Within r2SCAN+rVV10, F4 O2 Zn2 in C2/m is found to have a main component V_zz of the EFG tensor at Zn of 3.81 ×10²¹ V/m², an EFG asymmetry (Zn) of 0.02, a magnitude of the Zn quadrupole coupling constant of 11.3 MHz, a Zn NQR frequency ν_NQR (highest line) of 3.38 MHz, a main component V_zz of the EFG tensor at O of 14.3 ×10²¹ V/m² and an EFG asymmetry (O) of 0.00.

Mg1 P4 Si2 Zn1 in I-4 was studied in r2SCAN meta-GGA (remark: signs depend on the cell's orientation), where its EO coefficient r63 equals -2.46 pm/V, its EO coefficient r41 equals -2.39 pm/V, its EO coefficient r13 equals -0.20 pm/V and its EO coefficient r51 equals -0.14 pm/V.

a tetragonal Ba3In2O6 (001)/cubic ScF3 (100) stack was studied in r2SCAN+rVV10, where its W_sep equals 1.50 J/m2, its shortest distance across the interface equals 2.15 Å and its potential step due to the interface dipole equals -3.83 eV.

Within r2SCAN meta-GGA, Au1 Co1 La8 Rh2 in P2/m is found to have a ⟨q_Bader⟩(La) of 1.02 e, a ⟨q_Bader⟩(Co) of -1.86 e, a ⟨q_Bader⟩(Rh) of -2.12 e and a ⟨q_Bader⟩(Au) of -2.08 e.

Al1 Ni1 Pt4 in Cmmm was studied in r2SCAN meta-GGA, where its magnitude of the Al quadrupole coupling constant equals 3.13 MHz and its Al NQR frequency ν_NQR (highest line) equals 0.926 MHz.

Within HSE06 + SOC, the In0.875Al0.125As0.25Sb0.75–InSb heterointerface on InSb(001) (remark: a layer has next to no gap) is found to have a conduction band offset (second layer relative to the first layer) of 0.149 eV, a valence band offset (first layer relative to the second layer) of -0.035 eV, a calculated band gap of the first layer of -0.038 eV and a calculated band gap of the second layer of 0.077 eV.

Within r2SCAN+rVV10, K2 P2 Si1 in Ibam (at 300 kelvin) is found to have an upper cut-off frequency enclosing 50% of the integrated spectral thermal conductivity κ(ω) of 60 cm^-1 and an upper cut-off frequency enclosing 90% of the integrated spectral thermal conductivity κ(ω) of 278 cm^-1.

C1 N3 Zr4 in R-3m was studied in G0W0@r2SCAN, where its inelastic lifetime τ of 2 eV electrons in the G0W0 approximation equals 6.7 fs, its electron IMFP at 2 eV (G0W0) equals 5.5 nm, its electron IMFP at 5 eV (G0W0) equals 0.9 nm, its inelastic lifetime τ of 2 eV holes in the G0W0 approximation equals 12.6 fs and its inelastic mean free path (IMFP) of 2 eV holes from G₀W₀ equals 6.3 nm.

Within r2SCAN meta-GGA, Al3 Cu1 Nb3 Si2 in P-62m is found to have an interband ε_2 averaged over 800–2500 nm of 27.

Cu1 O14 S2 Te2 Tm2 in P-1 (at 600 kelvin) was studied in r2SCAN meta-GGA, where its intragranular κ_lat along the a axis (grain size 100 nm) equals 1.4 W/m·K, its intragrain lattice thermal conductivity along b for a grain size of 100 nm equals 0.95 W/m·K and its phonon thermal conductivity in the c direction inside one 100 nm grain equals 0.96 W/m·K.

Cu1 Sb2 Y1(100) in P4/nmm (terminated by Cu1 Sb2 Y1 over Cu1 Sb2 Y1) was studied in r2SCAN meta-GGA, where its workfunction equals 4.23 eV.

a crystalline Ta3MoC4 electrode on HfO2, with 4.5 interfacial O atoms per nm² was studied in r2SCAN with HSE06 band edges (remark: a learned potential made the glass; doubtful), where its hole barrier height equals 2.467 eV.

Within r2SCAN meta-GGA, Mo6 Nb1 W5 in Immm is found to have a Re ε_r at 633 nm wavelength of -1.1 and an Im(ε) at 633 nm of 23.

an orthorhombic Si2CN4 (100)/hexagonal CdSe (11-20) stack was studied in r2SCAN+rVV10, where its W_sep equals 0.57 J/m2, its shortest distance across the interface equals 2.23 Å and its potential step due to the interface dipole equals 0.30 eV.

rhombohedral WS2 (shear strain of +3% between the [1-100] and [11-20] directions) was studied in r2SCAN meta-GGA (remark: doubtful), where its electron effective mass equals 0.57 mₑ.

Sc6SiS5 in C2/m was studied in r2SCAN meta-GGA, where its bulk elastic modulus equals 98 GPa.